Calculated properties

* C14H10Br2CuN4 in P2_1/c: r2SCAN+rVV10 shifted to the HSE06 gap direct absorption onset at α = 1 μm⁻¹ 2.81 eV, theoretical onset energy in excess of the band gap Eg 0.05 eV, direct absorption onset at α = 10 μm⁻¹ 3.97 eV, direct optical absorption coefficient α at λ = 589 nm 0.00 per μm, photovoltaic efficiency limit of a 0.5 μm film from direct optical transitions 3.7 %
* IO3 in P-1: r2SCAN+D4 shear modulus 20 GPa, Young's modulus (Y) 53 GPa
* barium aluminum germanide Ba3Al2Ge2 in Immm: HSE06 θD^el 238.2 K
* BiF7Ge in P2_1: r2SCAN ΔEf -2.64 eV atom⁻¹